DFT results

1. rock-salt KCl in Fm-3m: HSE06 formation energy per atom -2.09 eV/atom; vs observed: formation enthalpy -104.4 kcal/mol (from solid metal and gaseous halogen)
2. Hf3Cu2Al3 in Cmcm: r²SCAN R(450 nm) 38 %, R(550 nm) 50 %, R(633 nm) 54 %, R(650 nm) 54 %
3. Ra3Mn2IrO9 in R-3m: HSE06 highest Mn on-site moment magnitude within atom-centered spheres 3.24 μB, highest Ir on-site moment magnitude within atom-centered spheres 0.92 μB, highest O on-site moment magnitude within atom-centered spheres 0.16 μB
4. SnWS2Te2 in P-6m2: rVV10 formation energy per atom -0.11 eV/atom
5. BI3 in P63/m: PET-OMat-S+D3(BJ) (machine-learned potential) lowest zone-center optical phonon frequency (negative if imaginary) 26.39 1/cm
6. RuSn2 in I4/mcm, Zn_{Sn} center, 1 in 16: PBEsol+DMFT maximum long-time d-shell magnetic moment in the paramagnetic phase 0.118 μB, largest instantaneous d-shell magnetic moment 1.446 μB
7. Y5Pd2In4 in Pbam, (100) facet, outermost layer Y, subsurface In: r²SCAN half the trace of the surface stress tensor (tensile positive) 0.7 N/m
8. VIrP in Pnma: r²SCAN formation energy per atom -0.81 eV/atom
9. Rb3Ag2PuCl9 in C2/m: r²SCAN+U computed energy gap including spin-orbit interaction 0.00 eV
10. BaSbF7 in P-1: r²SCAN stiffness matrix element C24 -5.4 GPa, stiffness matrix element C25 0.3 GPa, stiffness matrix element C26 2.6 GPa, stiffness matrix element C34 -1.6 GPa, stiffness matrix element C35 -1.8 GPa, stiffness matrix element C36 1.1 GPa
11. W4S3Se5 in P3m1, +1.2% biaxial strain in the (0001) plane: HSE06+D3(BJ) computed energy band gap 0.76 eV
12. AuGa24B7N32 in P1: r²SCAN (remark: the magnetic order is undecided) maximum local magnetic moment 0.39 μB, saturation magnetisation μ_0M_s 0.03 T, energy of the lowest non-ferromagnetic order relative to the ferromagnetic state -1 meV per magnetic atom